{"compound": "tetragonal NiRh2Ir", "space_group": "I4/mmm, No. 139", "method": "r2SCAN + SOC", "magnetic anisotropy constant K [MJ/m³]": 1.52, "MCA energy [meV per magnetic atom]": 0.50}
{"compound": "orthorhombic BaSrMgP2", "space_group": "Cmc2_1, No. 36", "method": "HSE06 + SOC", "S_undoped(900 K) [uV/K]": -409}
{"compound": "triclinic Lu3ScS8", "space_group": "P1, No. 1", "method": "r2SCAN", "density [g cm⁻³]": 5.412, "average nearest-neighbour interatomic distance [Å]": 2.451, "a-axis lattice constant [Å]": 4.804, "cell length b [Å]": 7.535, "lattice parameter c [Å]": 8.236, "mean distance d_avg of the 7 nearest atoms from the Sc site [Å]": 2.686}
{"compound": "Na3AsS3", "space_group": "P213", "system": "interstitial H", "method": "r2SCAN with HSE06 band edges", "no. of unpaired electrons for defect charge +1": 0.00, "no. of unpaired electrons for defect charge 0": 1, "no. of unpaired electrons for defect charge -1": 0.00}